Simulation summary

When SrMgLiSi2 (P42/mmc) is calculated with DFT (LDA), the density of states within about 0.2 eV of the Fermi level is 0.243 states/eV per atom.
When TaNb2B6 (P6/mmm) is calculated with DFT-r2SCAN, the unscreened plasma energy of free electrons is 8.49 eV, the least unscreened plasma energy over polarisations is 8.39 eV, the lowest plasmon is 23.46 eV, the plasmonic quality −ε1/ε2 at 633 nm is 0.74, the sunlight absorbed by an opaque piece is 24 % and the daylight through a 10 nm film is 23 %.
We ran r2SCAN+SOC on n-type conduction in Na2PtC2 (P-3m1) (remark: The undoped crystal's own electrons and holes change the coefficient by 10 μV/K or more up to 10¹⁸ per cm³ at 300 K, up to 10¹⁹ at 600 K and up to 10²⁰ at 900 K, and the second set's often at heavier doping and lower temperature too. Those values hang on the gap, and on giving electrons and holes the same relaxation time. r2SCAN usually makes a gap too narrow. HSE06 gives these bands a gap of 0.62 eV) and found that its highest power factor over relaxation time (300 K) is 7.5 ×10¹⁰ W/(m K² s), its highest power factor over relaxation time (600 K) is 19 ×10¹⁰ W/(m K² s) and its highest power factor over relaxation time (900 K) is 33 ×10¹⁰ W/(m K² s).
We ran HSE06+SOC on NaCuTiS3 (Pnma) and found that its undoped carriers of each sign (600 K) is 2.4e+16 per cm³ and its undoped carriers of each sign (900 K) is 8.7e+17 per cm³.
When a neutral Mo vacancy in MoRu3 (P-6m2) is calculated with r2SCAN with the RPA's correction, the energy of a vacancy of the least electronegative element with the RPA's correction is 2.31 eV.
When VIrPd (P63/mmc) is calculated with DFT-HSE06, the calculated band gap is 0.00 eV.
When AgAl3As2Te2 (P-4m2) (+1.6% biaxial strain in the (100) plane) is calculated with DFT-PBEsol, the lowest optical phonon at the zone centre (negative if imaginary) is 33.12 cm⁻¹.
When Sc5O2 (C2/m) (partner: Ni(111), face: (1 0 -1)) is calculated with r2SCAN+rVV10, the work of adhesion to Ni(111) by r2SCAN+rVV10 is 4.11 J/m².